compound; space group; method; result
SrLi2SiO4; I-42m; DFT-PBEsol; "cell volume 176.3 Å³; number of atoms in the cell 16"
TlSe-type TlInS2; I4/mcm; DFT-PBEsol; volume of the unit cell (Z = 4) 396.4 Å³
AgLuO2; P6_3/mmc; SevenNet-l3i5 (machine-learned potential); "unit-cell volume 126.7 Å³; number of atoms in the cell 8"
GeVO2; R-3m; DFT-r2SCAN; "conventional cell volume (hexagonal axes) 142.7 Å³; number of atoms in the cell 12"
Pt2Ti2GeC; R3m; DFT-PBEsol; cell volume V (hexagonal axes, Z = 3) 282.8 Å³
ordered Ag2ZnIn0.5Ga0.5; Cmmm; DFT-r2SCAN; "unit cell volume 272.5 Å³; number of atoms in the cell 16"
NiCo2Pt6Mg3; C2/m; DFT-PBEsol; "unit cell volume 334.6 Å³; number of formula units Z 2; volume per atom 13.94 Å³"
C5Si7; P3m1; DFT-PBE; "cell volume 144.2 Å³; number of atoms in the cell 12"
half-Heusler RhTiSb; F-43m; r2SCAN+rVV10; unit cell volume (12 atoms) 225.5 Å³
ZrSi2O6; C2/c; DFT-r2SCAN; "unit cell volume 462.2 Å³; number of formula units Z 4"
InNi2U2; P4/mbm; DFT (LDA); "unit cell volume (Z = 2) 177.1 Å³; volume per atom 17.71 Å³"
zinc-blende SiGe; -; DFT (LDA); "unit cell volume 166.9 Å³; number of formula units Z 4"
ordered ZnS0.5Se0.5; I2_12_12_1; Stillinger-Weber (force field); "conventional cell volume 687.4 Å³; number of atoms in the cell 32; volume per atom 21.48 Å³"
Mo5Ta3; Im-3m; DFT (LDA); conventional cell volume (16 atoms) 251.1 Å³
V2Ti2C3; C2/m; DFT-r2SCAN; "unit cell volume 150.9 Å³; number of atoms in the cell 14"
CdFeTiP3O12; R3c; r2SCAN+U; unit cell volume (hexagonal axes, Z = 6) 1368 Å³